First-principles data

compound; system; method; total spin magnetic moment of the cell [μB]; highest spin magnetic moment among all atomic sites [μB]
hexagonal gallium sesquisulfide; Bi substituting for S (site 3 of 3), 1 in 18; DFT (PBEsol); 1; 0.262